Simulation summary

At the SG4 level, Ca₂NiIn (P4/mmm, tetragonal) shows a unit cell volume (Z = 1) of 93.01 Å³.

According to LDA, CsSbO2 (C2/c) has a volume of the unit cell of 349.8 Å³ and a number of formula units Z of 4.

According to rev-vdW-DF2, TaReS₄ (P6̄m2, hexagonal) has a unit cell volume (6 atoms) of 110.8 Å³.

According to r²SCAN+rVV10, Pa(HPO₃)₂ (P3̄m1, trigonal) has a volume of the unit cell of 150.6 Å³ and a number of formula units Z of 1.

According to r2SCAN, Hf₂Ni (I4/mcm, tetragonal) has a conventional cell volume (Z = 4) of 212.6 Å³.

According to optPBE-vdW, Ni₅CuP (P4/mmm, tetragonal) has a unit cell volume (7 atoms) of 81.42 Å³ and a volume per atom of 11.63 Å³.

According to HSE06, CaEu2H6 (P-62m) has a unit cell volume (Z = 1) of 117.4 Å³.

According to PBE, BaHgPbSe3 (P-6) has a unit cell volume (Z = 1) of 257.3 Å³.

At the r2SCAN level, CsRb3Se2 (P-4m2) shows a unit cell volume (6 atoms) of 271.8 Å³ and a volume per atom of 45.30 Å³.

According to r2SCAN, Cs₁₂Rb (Im3̄, cubic) has a unit cell volume (26 atoms) of 3195 Å³ and a volume per atom of 122.9 Å³.

At the r2SCAN level, TaNiGa (P6̄2m, hexagonal) shows a volume of the unit cell of 126.5 Å³ and a number of formula units Z of 3.

At the PBEsol level, perovskite KMgF₃ shows a conventional cell volume of 63.26 Å³ and a number of atoms in the cell of 5.

According to PBEsol, ordered Ir₃Sn₀.₇₅Ge₀.₂₅ (P4̄2m, tetragonal) has a cell volume V of 241.8 Å³, a number of atoms in the cell of 16 and a volume per atom of 15.11 Å³.

At the MS-B86bl level, SeO₂ (P4₁2₁2, tetragonal) shows a volume of the conventional unit cell (12 atoms) of 201.7 Å³.

At the r2SCAN level, Mg₄In₄Sn₅ (I4/m, tetragonal) shows a unit-cell volume (26 atoms) of 640.4 Å³.

According to r²SCAN+rVV10, Li₂BaSiTe₄ (I4̄2m, tetragonal) has a conventional cell volume of 499.2 Å³ and a number of formula units Z of 2.